Formula; Symmetry; Method; Result
Y2AlIn5; I4/mmm; DFT-r2SCAN; unit-cell volume (16 atoms) 379.2 Å³
mullite-type Bi2Al4O9; -; DFT-r2SCAN; "unit-cell volume (Z = 2) 357.9 Å³; volume per atom 11.93 Å³"
Sr16AcBi7Sc7PaO48; P1; DFT-HSE06; "unit-cell volume (Z = 1) 1126 Å³; volume per atom 14.08 Å³"
fcc Mo; -; EAM (force field); unit-cell volume (4 atoms) 69.91 Å³
Mg4Ag3Au; Im-3m; EAM (force field); unit-cell volume (Z = 2) 312.1 Å³
CsYbI3; Pnma; DFT-r2SCAN; "unit-cell volume 916.5 Å³; number of atoms in the cell 20; volume per atom 45.83 Å³"
Ca3SeC3; P-6m2; optB88-vdW; unit-cell volume (Z = 1) 133.2 Å³
AlAsO4; P3121; vdW-DF2; "unit-cell volume 260.9 Å³; number of formula units Z 3; volume per atom 14.49 Å³"
InGaPSb; P3m1; DFT-PBE; "unit-cell volume 112.6 Å³; number of atoms in the cell 4"
Mg2Al2S3Te2; P-3m1; PET-MAD-S 1.6+D3(BJ) (machine-learned potential); "unit-cell volume (Z = 1) 213.8 Å³; volume per atom 23.76 Å³"
Ag8Al7TcF32; P-1; DFT-r2SCAN; unit-cell volume (48 atoms) 600.0 Å³
GaAl3N4; Pm; PET-MAD-S 1.6+D3(BJ) (machine-learned potential); "unit-cell volume 84.44 Å³; number of atoms in the cell 8"
Ta2NbRu; P4/mmm; SCAN; unit-cell volume (Z = 1) 65.66 Å³
ZnO; P6_3mc; MACE-MPA-0 (machine-learned potential); "unit-cell volume 99.36 Å³; number of atoms in the cell 8"
TiV3; P4/nmm; PET-MAD-S 1.6 (machine-learned potential); "unit-cell volume (8 atoms) 115.4 Å³; volume per atom 14.43 Å³"
Na2CrNpO6; P2_1/c; r²SCAN+U; "unit-cell volume (20 atoms) 235.4 Å³; volume per atom 11.77 Å³"
In2B2N3P; P3m1; PBE+D3(BJ); "unit-cell volume (Z = 1) 105.0 Å³; volume per atom 13.12 Å³"
SnGeF4; P2_1; rev-vdW-DF2; "unit-cell volume 206.6 Å³; number of formula units Z 2"
SrSiTeO6; P312; DFT-r2SCAN; "unit-cell volume 115.6 Å³; number of atoms in the cell 9"
HgMg3S3Se; P3m1; MACE-MPA-0 (machine-learned potential); "unit-cell volume 201.8 Å³; number of formula units Z 1; volume per atom 25.22 Å³"
cubic ZrOS; -; DFT-PBEsol; unit-cell volume (Z = 4) 182.8 Å³
Hf4GaPbAs6; I-42m; DFT (LDA); "unit-cell volume 451.2 Å³; number of formula units Z 2; volume per atom 18.80 Å³"
MgCdRh8Zn4Ge2; I4/mmm; DFT-HSE06; unit-cell volume (32 atoms) 443.4 Å³
KAg2CuO2; I4/mmm; SevenNet-l3i5 (machine-learned potential); "unit-cell volume 209.0 Å³; number of atoms in the cell 12"